With HSE06 hybrid DFT, we obtain for iridium at the gallium position in melt-quenched amorphous InGaZnO4 (site-averaged) (remark: this method missed its lab check; a learned potential made the glass; often inside a band) a vertical level above valence band (charge +1 to 0) of 3.11 eV and a vertical level below conduction band (charge +1 to 0) of -0.42 eV.

Calculations on niobium at the hafnium position in melt-quenched amorphous Hf2Si2N2O5 (site-averaged) with HSE06 hybrid DFT (remark: this method missed its lab check in oxides; a learned potential made the glass) yield a vertical level above valence band (charge +1 to 0) of 3.80 eV, a vertical level below conduction band (charge +1 to 0) of 0.62 eV, a vertical level above valence band (charge 0 to +1) of 1.82 eV, a vertical level below conduction band (charge 0 to +1) of 2.57 eV, a vertical level above valence band (charge -1 to 0) of 2.50 eV and a vertical level below conduction band (charge -1 to 0) of 1.93 eV.

Calculations on chlorine at an interstitial site in melt-quenched amorphous HfO2 (site-averaged) with HSE06 hybrid DFT (remark: this method missed its lab check; a learned potential made the glass; only 2 of 6 sites gave a value) yield a vertical level above valence band (charge -1 to 0) of 0.04 eV and a vertical level below conduction band (charge -1 to 0) of 5.64 eV.

Calculations on yttrium at the aluminum position in melt-quenched amorphous Al2O3 (site-averaged) with HSE06 hybrid DFT (remark: this method missed its lab check; a learned potential made the glass) yield a vertical level above valence band (charge +1 to 0) of 2.81 eV and a vertical level below conduction band (charge +1 to 0) of 2.71 eV.

With HSE06 hybrid DFT, we obtain for Gd on La's site in amorphous La2Si2O7 (mean over sites) (remark: this method missed its lab check; a learned potential made the glass) a vertical level above valence band (charge +1 to 0) of 2.60 eV and a vertical level below conduction band (charge +1 to 0) of 3.34 eV.

With HSE06 hybrid DFT, we obtain for a vacancy on the oxygen site in melt-quenched amorphous Al2SiO5 (site-averaged) (remark: this method missed its lab check; a learned potential made the glass; HSE06 spreads holes too much in silica) a vertical level above valence band (charge -2 to -1) of 3.31 eV and a vertical level below conduction band (charge -2 to -1) of 2.43 eV.

With HSE06 hybrid DFT, we obtain for Bi on Hf's site in amorphous HfSiO4 (mean over sites) (remark: this method missed its lab check; a learned potential made the glass) a vertical level above valence band (charge +1 to 0) of 4.12 eV, a vertical level below conduction band (charge +1 to 0) of 1.80 eV, a vertical level above valence band (charge 0 to -1) of 2.96 eV, a vertical level below conduction band (charge 0 to -1) of 3.00 eV, a vertical level above valence band (charge -1 to 0) of 0.13 eV and a vertical level below conduction band (charge -1 to 0) of 5.81 eV.